- As2Hf2IrRh (space group P-4m2): r²SCAN conventional cell volume (6 atoms) 111.4 Å³